Calculated properties

## TlSr$_2$MnCl$_8$ (P2/m)
r2SCAN+U+rVV10 results
size of the spin moment per manganese atom with spin-orbit interaction included: 3.77 μ_B